DFT results

formula & space group & functional & result \\
\hline
SnZn2Te3 & P3m1, No. 156 & rev-vdW-DF2 & volume of the unit cell 201.2 Å³; number of formula units Z 1; volume per atom 33.53 Å³ \\
Pd2ZrMg & Fm-3m, No. 225 & r2SCAN meta-GGA & volume of the unit cell 277.0 Å³; number of atoms in the cell 16 \\
NiTaGe & P-62m, No. 189 & optPBE-vdW & volume of the unit cell 130.8 Å³; number of formula units Z 3; volume per atom 14.53 Å³ \\
Ga2InBSb4 & R3m, No. 160 & DFT (PBEsol) & volume of the unit cell (hexagonal axes) 652.6 Å³; number of atoms in the cell 24; volume per atom 27.19 Å³ \\
Er3Na3TeS8 & R-3m, No. 166 & r2SCAN meta-GGA & volume of the unit cell (hexagonal axes) 1060 Å³; number of formula units Z 3 \\
PtNaRbC2 & P3m1, No. 156 & r2SCAN meta-GGA & volume of the unit cell 116.3 Å³; number of atoms in the cell 5; volume per atom 23.26 Å³ \\
VCuRb2O4 & Cmc21, No. 36 & PBE+U & volume of the unit cell (32 atoms) 589.1 Å³ \\
Y2GeS & R-3m, No. 166 & r2SCAN meta-GGA & volume of the unit cell (hexagonal axes, Z = 3) 283.6 Å³ \\
Ba4SbP & P4/mmm, No. 123 & r²SCAN+SOC & volume of the unit cell (6 atoms) 251.7 Å³ \\
Sr2TeBr2 & R-3m, No. 166 & HSE06+D3 & volume of the unit cell (hexagonal axes, 15 atoms) 565.3 Å³; volume per atom 37.69 Å³ \\
SnSr3Se & Pm-3m, No. 221 & optB88-vdW & volume of the unit cell 193.1 Å³; number of formula units Z 1 \\
V2Ti2SiGe & I4mm, No. 107 & r2SCAN meta-GGA & volume of the unit cell 176.5 Å³; number of atoms in the cell 12 \\
Sc2IrPdAl4 & Amm2 & r2SCAN meta-GGA & volume of the unit cell (Z = 2) 275.5 Å³ \\
W12Al2Nb & I4/m, No. 87 & SevenNet-l3i5 (machine-learned potential) & volume of the unit cell (Z = 2) 486.2 Å³ \\
Pb4SeTe3 & R-3m, No. 166 & PET-OMAD-S (machine-learned potential) & volume of the unit cell (hexagonal axes) 771.5 Å³; number of atoms in the cell 24 \\
Cu3La3Mg3As5P & P31m, No. 157 & DFT (PBEsol) & volume of the unit cell 322.4 Å³; number of formula units Z 1; volume per atom 21.49 Å³ \\
BSb & F-43m & DFT (PBE) & volume of the unit cell 147.2 Å³; number of formula units Z 4 \\
AlRhSrSi2 & I-4m2, No. 119 & r2SCAN meta-GGA & volume of the unit cell 181.1 Å³; number of formula units Z 2 \\
GaIn5AsSb5 & Cm, No. 8 & DFT (PBE) & volume of the unit cell 821.5 Å³; number of atoms in the cell 24 \\
Mg5S3Se2 & Immm, No. 71 & DFT (PBEsol) & volume of the unit cell 370.4 Å³; number of formula units Z 2 \\
luzonite Ga3AlAs4 & - & DFT (PBE) & volume of the unit cell 189.6 Å³; number of atoms in the cell 8; volume per atom 23.70 Å³ \\
AlBN2 & Cm, No. 8 & DFT (PBEsol) & volume of the unit cell (Z = 4) 129.6 Å³ \\
PdFe & R-3m, No. 166 & PW91 & volume of the unit cell (hexagonal axes) 83.41 Å³; number of atoms in the cell 6 \\
SbBPAs & R3m & DFT-LDA & volume of the unit cell (hexagonal axes, 12 atoms) 213.9 Å³; volume per atom 17.83 Å³ \\
Pd2PtHf & I4/mmm, No. 139 & SOGGA & volume of the unit cell 123.9 Å³; number of atoms in the cell 8 \\
Al2TiScO6 & P-3m1, No. 164 & PET-OMat-S (machine-learned potential) & volume of the unit cell (Z = 1) 103.6 Å³ \\
Ta3SbO10 & Pm, No. 6 & DFT (PBE) & volume of the unit cell (Z = 1) 197.9 Å³ \\
MgBa2P2 & Cmc21, No. 36 & r2SCAN meta-GGA & volume of the unit cell (20 atoms) 612.9 Å³; volume per atom 30.65 Å³ \\
MgLiN3O6 & R3m, No. 160 & SevenNet-0 (machine-learned potential) & volume of the unit cell (hexagonal axes, 33 atoms) 400.6 Å³; volume per atom 12.14 Å³ \\
CuPmOSe & P4/nmm, No. 129 & r2SCAN meta-GGA & volume of the unit cell (8 atoms) 138.1 Å³; volume per atom 17.26 Å³ \\
Fe2CoSe4 & C2/m, No. 12 & SevenNet-l3i5 (machine-learned potential) & volume of the unit cell 231.1 Å³; number of formula units Z 2 \\
In5IrHf & P4/mmm, No. 123 & WC & volume of the unit cell (Z = 1) 149.4 Å³; volume per atom 21.34 Å³ \\